orthorhombic PbBrCl (Pnma, No. 62) | r2SCAN and r2SCAN+rVV10 | static relative permittivity: 46
trigonal sodium hafnium nitride (NaHf2N3) (P-3m1, No. 164) | PBEsol | static relative permittivity: 31
orthorhombic magnesium cobalt manganese oxide (MgCo2Mn2O8) (Imm2, No. 44) | r2SCAN+U and HSE06 | static relative permittivity: 10
rhombohedral ZnSc2GeO6 (R3, No. 146) | r²SCAN | static relative permittivity: 18